compound & symmetry & system & method & lattice contribution to thermal conductivity in the isotopically pure limit [W m-1 K-1] & C_V per unit volume [MJ/(m³ K)] & mode-heat-capacity-weighted average anharmonic linewidth as a percentage of frequency & size of cubic forces relative to harmonic forces in per cent for classical thermal motion \\
\hline
Yb3Ga5O12 & Ia-3d & at 300 K & r2SCAN & 6.8 & 2.80 & 1.8 & 15 \\